Calculated properties

## (101)-oriented SnBaCs2Te4 surface in I-42m
r2SCAN+rVV10 results
surface energy σ: 0.37 J m⁻²

## (112)-oriented Mn2MoB4 surface in Immm
r2SCAN meta-GGA results
surface energy σ: 1.98 J m⁻²

## (112)-oriented AgFeSe2O8 surface in C2/m
r2SCAN+U results
surface energy σ: 0.36 J m⁻²

## TiTaO4 in Pmn21, (010) surface
r2SCAN meta-GGA results
surface energy σ: 1.18 J m⁻²

## (111)-oriented ε-FeSi surface
r2SCAN meta-GGA results
surface energy σ: 2.20 J m⁻²

## (331)-oriented zincblende MnTe surface
r2SCAN meta-GGA results
remark: may be polar
surface energy σ: 0.48 J m⁻²

## Bi2CuFeO6 in R3, (0001) surface
r2SCAN+U results
remark: may be polar
surface energy σ: 0.86 J m⁻²

## (10-1)-oriented VNiO3 surface in P-1, top layer O, then 2 O
r2SCAN+U results
surface energy σ: 0.99 J m⁻²